Simulation summary

With r²SCAN, we obtain for tetragonal HfP2S6 (space group P42/m) a unit cell volume of 437.9 Å³ and a number of atoms in the cell of 18.
With HSE, we obtain for tetragonal CaGa2Sb (space group P4/mmm) a unit cell volume of 93.16 Å³ and a number of formula units Z of 1.
With GGA-PBEsol, we obtain for tetragonal LaOsSi3 (space group I4mm) a volume of the unit cell (10 atoms) of 179.5 Å³.
Calculations on A15 Mo3Re with SevenNet-0 (machine-learned potential) yield a volume of the unit cell of 126.6 Å³, a number of atoms in the cell of 8 and a volume per atom of 15.83 Å³.
With r²SCAN, we obtain for Sc2GaN3 (space group R3m) a unit-cell volume (hexagonal axes, Z = 3) of 209.7 Å³.
With HSE, we obtain for orthorhombic Hf2GeN4 (space group Pnma) a cell volume of 348.9 Å³ and a number of formula units Z of 4.
Calculations on chalcopyrite AgAlTe2 with GGA-PBEsol yield a cell volume (Z = 4) of 478.9 Å³.
Calculations on double perovskite MgLa2GeO6 with r²SCAN yield a unit cell volume (hexagonal axes, Z = 3) of 352.0 Å³ and a volume per atom of 11.73 Å³.
With r2SCAN+U, we obtain for monoclinic Mn5CrO8 (space group C2/m) a cell volume V (Z = 2) of 311.4 Å³.
Calculations on KYGeS4 (space group P21) with r2SCAN+rVV10 yield a volume of the unit cell of 347.8 Å³ and a number of formula units Z of 2.
Calculations on PrZr2F11 (space group Ibam) with r²SCAN yield a volume of the conventional unit cell (56 atoms) of 866.3 Å³.
With GGA-PBEsol, we obtain for monoclinic GeSi4C (space group Cm) a unit cell volume (Z = 2) of 203.3 Å³.
With r²SCAN, we obtain for monoclinic La6CoPt2 (space group P21/c) a unit cell volume (Z = 2) of 547.7 Å³.
With GGA-PBEsol, we obtain for trigonal Ca2MgIn6 (space group P-3m1) a unit-cell volume of 232.1 Å³ and a number of atoms in the cell of 9.
With GGA-PBEsol, we obtain for hexagonal AlB2 (space group P6/mmm) a unit cell volume of 25.41 Å³, a number of formula units Z of 1 and a volume per atom of 8.470 Å³.
With r²SCAN, we obtain for cubic TbCu16Au4In3 (space group P-43m) a conventional cell volume of 341.3 Å³ and a number of atoms in the cell of 24.